Simulation summary

With r²SCAN, we obtain for TaAuAl in I4mm, No. 107 an enthalpy of formation of -0.26 eV per atom. Calculations on BaAg₂HfS₄ in I222, No. 23 with r²SCAN+rVV10 yield an energy above the hull (EAH) of 72 meV per atom, a cohesive energy of the solid of 4.76 eV per atom, a density of 5.56 g/cm^3 and a formation enthalpy with spin-orbit coupling of -1.318 eV per atom. Calculations on RbGdZnTe₃ in Cmcm, No. 63 with r²SCAN+rVV10 yield an elastic stiffness constant C44 of 3.3 GPa, an elastic stiffness constant C55 of 18.9 GPa and an elastic stiffness constant C66 of 16.8 GPa. With r²SCAN, we obtain for ScCrRh4Ga2 in P4/mmm a zz component of the Sc electric-field-gradient tensor in its principal axis system of -0.04 ×10²¹ V/m², an EFG asymmetry parameter η at the Sc site of 0.16, an unsigned quadrupole coupling constant (QCC) of Sc of 0.222 MHz, a highest-frequency Sc NQR line of 0.047 MHz, a zz component of the Cr electric-field-gradient tensor in its principal axis system of 1.04 ×10²¹ V/m² and an EFG asymmetry parameter η at the Cr site of 0.34. With r²SCAN with spin–orbit coupling, we obtain for conduction electrons in Ca₄LaO(BO₃)₃ (lanthanum calcium oxoborate) in Cm, No. 8 a S (600 K, doping 1e+18 cm⁻³) of -639 μV/K, a S (600 K, doping 1e+19 cm⁻³) of -442 μV/K, a S (600 K, doping 1e+20 cm⁻³) of -250 μV/K and a S (600 K, doping 1e+21 cm⁻³) of -70 μV/K. Calculations on AuBi2Sb in R-3m with SevenNet-l3i5 (machine-learned potential) (remark: without LO-TO splitting) yield an ω_max(Γ) of 90 cm⁻¹. With r²SCAN, we obtain for the (210) face of Ca₂BN₂F in Pnma, No. 62 (N-terminated, with F beneath, from the bulk band edges) a VBM depth below vacuum of 4.49 eV. With r²SCAN, we obtain for CdZnSi₂P₄ in I4̄, No. 82 a density of 3.71 g/cm^3, a signed distance to the hull of all other phases (positive above) of 13 meV per atom and a cohesive energy of the solid of 3.52 eV per atom. Calculations on CaPdO₃ in R3̄, No. 148 with r²SCAN yield a zz component of the Ca electric-field-gradient tensor in its principal axis system of 0.111 ×10²¹ V/m², an EFG asymmetry parameter η at the Ca site of 0.00, an unsigned quadrupole coupling constant (QCC) of Ca of 0.110 MHz, a highest-frequency Ca NQR line of 0.024 MHz, a zz component of the O electric-field-gradient tensor in its principal axis system of -13.2 ×10²¹ V/m² and an EFG asymmetry parameter η at the O site of 0.54. With r²SCAN, we obtain for HfMn₂Si₂ in I4/mmm, No. 139 an average volume per atom of 14.2 Å³/atom. Calculations on I4̄2d CuGaS₂(110)/I4̄2d ZnGeP₂(110) with r²SCAN+rVV10 (remark: not checked against measurements) yield a valence band step from ZnGeP₂ to CuGaS₂ of 0.05 eV and a conduction band step from ZnGeP₂ to CuGaS₂ of -0.06 eV. Calculations on I4/mmm Ca4P2O(001) on I41/amd HfSiO4(110) with r²SCAN+rVV10 yield an interfacial work of separation of 0.663 J m-2, a shortest interatomic distance across the interface of 2.29 angstrom and an interface dipole potential step ΔV of -0.960 eV. With GGA-PBEsol, we obtain for YCuNiGe₂ in I4̄m2, No. 119 a minimum optical phonon frequency ω_min at the Γ point (imaginary modes negative) of 72.83 cm⁻¹, a basal-plane ρe-ph at 300 K of 16.23 μΩ·cm, a ρc (phonon-limited, 300 K) of 8.588 μΩ·cm, a λ of 0.300 and an electron mean free path at 300 K of 9.921 nm. With r²SCAN+U, we obtain for K₂LiPuCl₆ in P2₁/c, No. 14 a Pu magnetic moment of 4.71 μ_B. Calculations on HgBeTe2 in Pna21 with r²SCAN+rVV10 yield an isochoric specific heat capacity (298 K) of 0.196 J/g·K. With r²SCAN, we obtain for Na3MnOS3 in Cmc21 a saturation magnetization of 0.14 T.